Q: What does r2SCAN + SOC give for n-type carriers in MgN2Sn in I-42d?
A: The S (300 K, doping 1e+18 cm⁻³) is -269 μV/K, the S (300 K, doping 1e+19 cm⁻³) is -104 μV/K and the S (300 K, doping 1e+20 cm⁻³) is -28 μV/K.

Task: estimate the mBJ result for BiNa2Te4Y in P2/m (remark: doubtful).
Answer: conduction-band effective mass 0.27 m_e

Q: What does HSE06 + SOC give for p-type carriers in S2TlY in R-3m?
A: The S (600 K, doping 1e+18 cm⁻³) is 458 μV/K, the S (600 K, doping 1e+19 cm⁻³) is 264 μV/K and the S (600 K, doping 1e+20 cm⁻³) is 103 μV/K.

Task: estimate the r2SCAN+rVV10 result for AsS3Y in Ama2.
Answer: hole mass along the b-axis 0.48 m_e, m_h* (∥ c) 0.56 m_e and m_h* (∥ a) 1.0 m_e

Q: What does r2SCAN+rVV10 give for Bi3La4N2 in C2/m?
A: The principal EFG component V_zz at the N site is -1.40 ×10²¹ V/m², the electric field gradient asymmetry η at the nitrogen nucleus is 0.68, the unsigned quadrupole coupling constant (QCC) of N is 0.692 MHz and the highest-frequency N NQR line is 0.637 MHz.

Task: estimate the r2SCAN+rVV10 result for I-42d ZnSiAs2(110) on Cmce P(010).
Answer: interface separation energy 0.28 J/m², shortest distance across the interface 3.28 Å and interface dipole potential step ΔV -0.01 eV

Task: estimate the r2SCAN+U+rVV10 result for CaCl8Co2Cs in P-1.
Answer: electron effective mass m_e* at 2° to [1−11] 11 m_e and electron effective mass m_e* at 23° to [11−1] 42 m_e

Task: estimate the r2SCAN+rVV10 result for BGeO5P in P212121 (nonmagnetic calculation).
Answer: density ρ 2.97 g/cc and energy of cohesion 5.68 eV atom⁻¹

Task: estimate the r2SCAN result for MgP2 in Pna21.
Answer: Pugh's ratio B/G 2.37, longitudinal acoustic velocity 6.66 km s⁻¹, transverse sound velocity 3.46 km s⁻¹, average sound velocity 3.88 km s⁻¹, Θ_D 405 K and minimal lattice thermal conductivity (k_min) 0.93 W m⁻¹ K⁻¹

Q: What does r2SCAN with HSE06 band edges give for a vacancy on the cadmium sublattice in ordered Mg0.5Cd0.5SiP2 in I-4 (in the growth regime where the defect forms most readily)?
A: The formation energy (charge -1, Fermi level at VBM) is 3.24 eV and the formation energy (charge -2, Fermi level at VBM) is 4.20 eV.

Task: estimate the r2SCAN result for Fe2Ge in P-3m1.
Answer: absorption cross section per unit volume of a small sphere in water from 400 to 700 nm 19 μm²/μm³ and absorption cross section per unit volume of a small sphere in water from 700 to 1350 nm 5.9 μm²/μm³

Task: estimate the r2SCAN result for YbRh3B2 in P6/mmm.
Answer: principal EFG component V_zz at the Rh site 3.32 ×10²¹ V/m², electric field gradient asymmetry η at the rhodium nucleus 0.59, principal EFG component V_zz at the B site 0.05 ×10²¹ V/m², electric field gradient asymmetry η at the boron nucleus 0.00, unsigned quadrupole coupling constant (QCC) of B 0.053 MHz and highest-frequency B NQR line 0.027 MHz

Q: What does r2SCAN with HSE06 band edges give for an iridium-for-indium substitution in GaInO4Zn in R3m?
A: The emission linewidth at 300 K for hole capture by the 0 charge state is 0.53 eV.

Task: estimate the PBEsol+DMFT at 600 K with a fixed double counting, paramagnetic result for Ni2P2Th in P4/nmm.
Answer: E_g (DMFT, paramagnetic) 0.0 eV, m*/m_band (DMFT) 1.16, Sommerfeld coefficient γ per formula unit from DMFT 6.7 mJ/(mol K²), maximum root-mean-square z component of the instantaneous local moment in DMFT 1.02 μB and largest screened local moment along one axis from paramagnetic DMFT 0.10 μB

Q: What does HSE06 give for ordered Rb0.25K0.75TlCl2 in R-3m?
A: The calculated band gap is 4.47 eV.

Task: estimate the r2SCAN result for SeZr3 in Pnma.
Answer: nearest-neighbour Zr–Se distance 2.75 Å